We ran Boltzmann equation in PET-MAD, on a structure that the potential relaxed and DFT didn't on tetragonal Ag2Ba6CdSi4Te16 [I-42d, No. 122] (temperature: 300) and found that its coherence fraction κC/κL at room temperature (MLIP, BTE) is 40.05 %, its 4ph share of the total scattering rate of heat-carrying phonons at room temperature (phonon BTE with an ML potential) is 7.9 %, its κ-weighted median phonon MFP (MLIP, BTE, 300 K) is 43.3 nm, its a-axis lattice thermal conductivity at room temperature (BTE, machine-learned potential) is 0.45 W/m·K, its phononic thermal conductivity κph parallel to the crystallographic b axis at room temperature from the BTE with a machine learning potential (MLP) is 0.45 W/m·K and its lattice thermal conductivity along [001] at room temperature obtained by solving the BTE with MLIP force constants is 0.49 W/m·K.

We ran Boltzmann equation in PET-MAD, on a structure that the potential relaxed and DFT didn't on cubic Sc2O3 [Ia-3, No. 206] (temperature: 300) and found that its coherence fraction κC/κL at room temperature (MLIP, BTE) is 10.00 %, its 4ph share of the total scattering rate of heat-carrying phonons at room temperature (phonon BTE with an ML potential) is 2.0 %, its κ-weighted median phonon MFP (MLIP, BTE, 300 K) is 71.9 nm, its a-axis lattice thermal conductivity at room temperature (BTE, machine-learned potential) is 12.74 W/m·K, its phononic thermal conductivity κph parallel to the crystallographic b axis at room temperature from the BTE with a machine learning potential (MLP) is 12.74 W/m·K and its lattice thermal conductivity along [001] at room temperature obtained by solving the BTE with MLIP force constants is 12.74 W/m·K. Experiment gives it a thermal conductivity of 16.5 W/(m K) (bixbyite, 303 K, undoped) and a thermal conductivity of 16.5 W/(m K) (single crystal).

When tetragonal MgSe [P4_2/mnm, No. 136] (temperature: 300) is calculated with Boltzmann equation in PET-MAD, on a structure that the potential relaxed and DFT didn't, the coherence fraction κC/κL at room temperature (MLIP, BTE) is 0.88 %, the 4ph share of the total scattering rate of heat-carrying phonons at room temperature (phonon BTE with an ML potential) is 11.8 %, the κ-weighted median phonon MFP (MLIP, BTE, 300 K) is 47.1 nm, the a-axis lattice thermal conductivity at room temperature (BTE, machine-learned potential) is 8.78 W/m·K, the phononic thermal conductivity κph parallel to the crystallographic b axis at room temperature from the BTE with a machine learning potential (MLP) is 8.78 W/m·K and the lattice thermal conductivity along [001] at room temperature obtained by solving the BTE with MLIP force constants is 12.23 W/m·K.